Simulation summary

Calculations on a N-for-O substitution in Sr₂ScTaO₆ in P2₁/c, monoclinic (reduced coordinates (0.32, 0.23, 0.03), position 4e) with r2SCAN with HSE06 band edges (remark: further charges may be stable) yield a unpaired electrons (charge +3) of 2, a unpaired electrons (charge +2) of 1, a unpaired electrons (charge 0) of 1 and a unpaired electrons (charge -1) of 0.00.